Calculations on Ge6 Mn6 Nb1 [P6/mmm, hexagonal] with DFT-r2SCAN yield a shear modulus of 105 GPa, a Young's modulus of 256 GPa, a Poisson ratio of 0.21, a density of 7.88 g/cm³, a hydrostatic bulk modulus of 149 GPa and a universal anisotropy index of 0.10.
With r2SCAN with HSE06 band edges, we obtain for a copper interstitial in Cu3 P1 S4 [Pmn2₁, orthorhombic] (remark: further charges may be stable) a transition level above valence band (+1/-1) of 1.49 eV and a transition level below conduction band (+1/-1) of 0.75 eV.
Calculations on Y4Hf3Ti3O18 [Cm] with DFT-PBEsol yield a volume of 12.8 Å³/atom.
Calculations on Ga11 La5 Ni6 [Cmmm, orthorhombic] with DFT-r2SCAN yield a mean Bader basin volume (La) of 21.3 Å³, a mean Bader basin volume (Ni) of 15.7 Å³ and a mean Bader basin volume (Ga) of 18.4 Å³.
With PBE0, we obtain for Hf on Zr's site next to a vacancy of Zr in monoclinic ZrO2 [P21/c] (remark: the host may rearrange around Hf_Zr–v_Zr(0); the host may rearrange around Hf_Zr–v_Zr(-1); Hf_Zr–v_Zr can rearrange into a lower defect) a transition level above valence band (0/-1) of 2.33 eV.
Calculations on Al2 B1 Fe2 La1 [P4/mmm, tetragonal] with r2SCAN+SOC yield an orbital moments (spins along [1 −1 0], Fe) of 0.050 μB.
With DFT-HSE06, we obtain for bismuth-site lead in half-Heusler ScNiBi (substitution level 1/8) a calculated gap between filled and empty levels of 0.000 eV.
With DFT-r2SCAN, we obtain for Al1 Fe8 Nb3 [P3m1, trigonal] a bulk modulus of 161 GPa.
With DFT-r2SCAN, we obtain for Pt1 Rh1 Zn1 [Pm, monoclinic] a colour CIELAB (L*) of 85, a colour CIELAB (a*) of 1, a colour CIELAB (b*) of 5 and a colour CIELAB (C*) of 6.
With r2SCAN+rVV10, we obtain for Ac1 La2 Rb3 Se6 [C2/m, monoclinic] an energy of formation of -2.09 eV/atom.
Calculations on Ca2Ir3PtSi4 [P-4m2] with DFT-r2SCAN yield a shear modulus of 47.8 GPa, a Young's modulus of 130 GPa, a Poisson ratio of 0.37, a density of 9.52 g/cm³, a hydrostatic bulk modulus of 161 GPa and a universal anisotropy index of 0.87.
Calculations on Co1 Pt5 Sb1 [P4/mmm, tetragonal] with DFT-r2SCAN yield a field gradient Vzz (Co) of 0.84 ×10²¹ V/m², a field gradient's asymmetry (Co) of 0.24, a quadrupole coupling size (Co) of 8.54 MHz, a highest NQR line (Co) of 1.82 MHz, a field gradient Vzz (Sb) of -3.91 ×10²¹ V/m² and a field gradient's asymmetry (Sb) of 0.07.
With DFT-HSE06, we obtain for an O6 Sn1 Sr1 Te1(112̄0) slab [P312, trigonal] (10.7 Å thick film) a surface ionization energy of 7.90 eV.
With DFT-r2SCAN, we obtain for As2 Ba1 Ca1 O7 [P1̄, triclinic] an elastic constant (C11) of 121 GPa, an elastic constant (C12) of 34.4 GPa, an elastic constant (C13) of 40.3 GPa, an elastic constant (C22) of 121 GPa, an elastic constant (C23) of 35.0 GPa and an elastic constant (C33) of 92.9 GPa.
With MACE-MPA-0 (machine-learned potential), we obtain for Ge1 Se1 Sn1 Te1 [R3m, rhombohedral] an elastic constant C44 of 15.94 GPa, a Poisson's ratio (Hill average) of 0.294, a longitudinal speed of sound in a polycrystal of 2.838 km/s, a transverse speed of sound in a polycrystal of 1.534 km/s and an elastic Debye temperature of 166.6 K.
With DFT-r2SCAN, we obtain for Ga1 La2 Pt1 [P2₁/m, monoclinic] a states at Fermi level with spin-orbit coupling of 0.78 per eV per atom.
Calculations on Ag1 Cu2 S4 Ta1 [P4̄2m, tetragonal] with DFT-r2SCAN yield a hole mass (in the ab plane) of 1.3 m_e and a hole mass (along c) of 0.68 m_e.
Calculations on amorphous Si74Al18Y8 oxide with r2SCAN+rVV10 (remark: a learned potential made the glass) yield a density of 2.523 g/cm³, a Young's modulus of 68.476 GPa, a mean coordination of the cations of 4.148, a mean bond length of 1.721 Å and a formation energy of -3.060 eV/atom.
With DFT-r2SCAN, we obtain for BaNiAl9 [P63/mmc] a plasma frequency of 4.35 eV, a rms Fermi velocity of 6.45 ×10⁵ m/s, a resistivity times mean free path of 17.8 ×10⁻¹⁶ Ω m², a lowest plasma frequency of 4.24 eV, a highest plasma frequency of 4.55 eV and a resistivity times mean free path along best axis of 16.7 ×10⁻¹⁶ Ω m².
Calculations on Ba₅Ta₄O₁₅(0001) [P3̄m1] on LaYO₃(110) [Pnma] with r2SCAN+rVV10 yield a work of separation of 1.36 J/m², a shortest distance across of 2.46 Å and an interface dipole of -0.30 eV.
Calculations on FePb [P6/mmm] with TM yield a volume of 19.4 Å³/atom.
Calculations on N on O's site in Sr4Cu2O7 [P21/c] (site 2a at 0 0 0) with r2SCAN with HSE06 band edges yield a transition level above valence band (+2/+1) of 0.85 eV, a transition level below conduction band (+2/+1) of 1.33 eV, a transition level above valence band (+1/0) of 1.24 eV and a transition level below conduction band (+1/0) of 0.93 eV.
Calculations on a Mo2 O9 Zn3(010) slab [P2₁/m, monoclinic] with r2SCAN+rVV10 yield a surface energy of 0.64 J/m2.
With r2SCAN+rVV10, we obtain for Mn1 Ni1 Se4 [P2/m, monoclinic] a mean Bader basin volume (Ni) of 10.3 Å³, a mean Bader basin volume (Mn) of 10.0 Å³ and a mean Bader basin volume (Se) of 25.4 Å³.